Simulation summary

Task: estimate the r²SCAN result for MoPd4 (space group #87).
Answer: unscreened free-electron (Drude) plasma energy 4.12 eV, lowest volume plasmon energy E_p 9.11 eV, −Re(ε)/Im(ε) at a wavelength of 633 nm 0.04, α_s (opaque sample) 32 %, luminous transmittance of a 10 nm thick film 7 % and width of the energy range where the principal components of Re ε differ in sign 0.00 eV